Formula & Symmetry & System & experiment & Functional & Remark & Result \\
\hline
LiInPb2O6 & R3 & substitutional Hg on the In site (Hg_In), 1/4 substitution & - & LDA & doubtful: a missing or small moment may come from starting with too little spin, or none & total magnetic moment per cell 0.000 Bohr magnetons; largest single-site spin moment (m_max) 0.000 Bohr magnetons \\
HfCr2 & Cmcm & - & - & r2SCAN & - & total spin magnetic moment with spin-orbit coupling 0.07 μB per formula unit \\
Y3Zr3NbN8 & R-3m & - & - & r2SCAN & - & average volume per atom 14 A^3/atom \\
Zr2SeS3 & Pmn21 & - & - & r2SCAN+rVV10 & - & hull distance 6 meV atom⁻¹; cohesive energy of the solid 5.72 eV per atom; calculated density 4.14 g/cm^3 \\
Ba2Hf7O16 & R-3 & at T = 300 K & - & r2SCAN & - & frequency at which the normalised accumulated lattice thermal conductivity reaches 50% 58 cm-1; frequency at which the normalised accumulated lattice thermal conductivity reaches 90% 155 cm-1 \\
Mg4Te3Se & Pmm2 & - & - & PBEsol & - & average volume per atom 31 A^3/atom \\
Au2Al & Pnma & - & Au2Al (γ): formation enthalpy = -104.7 kJ/mol & r2SCAN & - & enthalpy of formation -0.3 eV per atom \\
Ra2Sr2Sb2O & I4/mmm & - & - & r2SCAN with spin–orbit coupling & - & valence-band spin splitting Δ_v 0.00 meV; VB spin-splitting coefficient α 0.00 eV Å; spin splitting Δ_CB 0.00 meV; spin-splitting coefficient α for conduction electrons 0.00 eV Å \\
RaFeTeO6 & P312 & - & - & r2SCAN+U & - & principal EFG component V_zz at the Ra site -31.7 ×10²¹ V/m²; η of the EFG at Ra 0.17; principal EFG component V_zz at the Fe site 1.36 ×10²¹ V/m²; η of the EFG at Fe 0.61; principal EFG component V_zz at the Te site -5.68 ×10²¹ V/m²; η of the EFG at Te 0.80 \\
BaReOs3Si4 & Cm & - & - & BEEF-vdW & - & calculated density 10.44 g/cm^3; energy above the convex hull of competing phases 96 meV atom⁻¹; N(E_F) 0.50 per eV per atom \\
Ag2MgGeSe4 & I-4 & - & - & r2SCAN+rVV10 shifted to the HSE06 gap & - & calculated absorption onset relative to the band gap 0.14 eV; optical absorption edge at 10 μm⁻¹ (direct transitions only) 2.50 eV; optical absorption coefficient for vertical transitions at a wavelength of 589 nm 4.7 per μm; ideal solar cell efficiency η (thickness L = 0.5 μm, direct absorption) 27.1 % \\
NbB3 & C2/c & - & - & r2SCAN & - & Nb 4d PDOS at E_F (states/eV/Nb atom) 0.59; B 2p PDOS at E_F (states/eV/B atom) 0.079 \\